DFT results

Formula  Symmetry  Theory  Result
Ba2SrMoO6  Fm-3m, cubic  r²SCAN with spin–orbit coupling  SOC-induced split-off energy of the valence band 0.018 eV; valence-band spin-splitting energy 0.00 meV; valence-band spin-splitting constant 0.00 eV Å; conduction-band spin splitting 0.00 meV; CB spin-splitting coefficient α 0.00 eV Å
kesterite Ag2ZnSnTe4  -  r²SCAN with spin–orbit coupling  SOC-induced split-off energy of the valence band 0.66 eV; valence-band spin-splitting energy 0.00 meV; valence-band spin-splitting constant 0.28 eV Å; conduction-band spin splitting 0.00 meV; CB spin-splitting coefficient α 0.06 eV Å
antifluorite Li2Po  -  r²SCAN with spin–orbit coupling  SOC-induced split-off energy of the valence band 2.59 eV; valence-band spin-splitting energy 0.00 meV; valence-band spin-splitting constant 0.00 eV Å; conduction-band spin splitting 0.00 meV; CB spin-splitting coefficient α 0.00 eV Å
Ag2CuIBr2  Cmc2_1, orthorhombic  r²SCAN with spin–orbit coupling  SOC-induced split-off energy of the valence band 0.17 eV; valence-band spin-splitting energy 0.00 meV; conduction-band spin splitting 0.00 meV; CB spin-splitting coefficient α 0.09 eV Å
SrAg2Se2  P-3m1  r²SCAN with spin–orbit coupling  SOC-induced split-off energy of the valence band 0.22 eV; valence-band spin-splitting energy 0.00 meV; valence-band spin-splitting constant 0.00 eV Å; conduction-band spin splitting 0.00 meV; CB spin-splitting coefficient α 0.00 eV Å